First-principles data

We ran r²SCAN+rVV10 on CsDyS2 (R-3m, rhombohedral) (remark: 4f levels left out) and found that its energy above the convex hull is 0.0 meV/atom and its theoretical density is 5.23 g/cm³.

We ran HSE06 on a N interstitial in YAl3N4 (Cm, monoclinic) and found that its PL FWHM (300 K, hole capture, initial charge -1) is 0.69 eV.

We ran r2SCAN on ScMgMo (P4/nmm, tetragonal) and found that its elastic tensor component C11 is 189 GPa, its elastic tensor component C12 is 30.6 GPa, its elastic tensor component C13 is 48.4 GPa, its elastic tensor component C33 is 78.8 GPa, its elastic tensor component C44 is 60.6 GPa and its elastic tensor component C66 is 28.7 GPa.

When TaNi6Zn (P4/mmm, tetragonal) is calculated with r2SCAN, the distance between nearest nickel atoms is 2.50 Å, the Ni–Zn nearest-neighbor distance is 2.50 Å and the Ta–Ni nearest-neighbor distance is 2.54 Å.

When Cu3MgGe4O12 (Pmma, orthorhombic) is calculated with r²SCAN+U, the modulus of rigidity is 32 GPa and the Young's modulus is 80 GPa.

When MnNi5Cu2 (I4/mmm, tetragonal) (8 GPa) is calculated with r2SCAN, the density of states N(E) averaged over approximately EF ± 0.2 eV is 0.522 states/eV per atom, the spin polarization near EF is -45.70 % and the largest single-site spin moment (m_max) is 3.445 Bohr magnetons.

We ran r²SCAN+rVV10 on Sr2MgPt (R3m, rhombohedral) and found that its modulus of rigidity is 8.8 GPa, its Young's modulus is 23.7 GPa, its Poisson ratio is 0.34, its theoretical density is 4.74 g/cm³, its bulk modulus is 22.0 GPa and its universal anisotropy is 1.4.

We ran r2SCAN on Ta2O5 (C2/m) (at 300 K) and found that its lattice thermal conductivity (κl) along [100] is 6.6 W/m-K, its lattice thermal conductivity along the b axis is 9.3 W/m-K and its lattice thermal conductivity along the c axis is 18 W/m-K. In experiments on Ta2O5 (phase not stated), the thermal conductivity is 0.2 W/(m K) (thin film coating, photothermal displacement) and the thermal conductivity is 0.12 W/(m K) (cross-plane, 0.5-2.0 um sputtered film on silicon).